With r2SCAN+rVV10 shifted to the HSE06 gap, we obtain for Sr8AuBi5 intermetallic [I-4] a calculated optical absorption onset relative to E_g of 0.17 eV, an absorption threshold for vertical transitions at α = 10 μm⁻¹ of 1.25 eV, an absorption coefficient at 589 nm from direct transitions of 32 per μm and an ideal solar cell efficiency for a 0.5 μm thick absorber with direct absorption only of 27.0 %.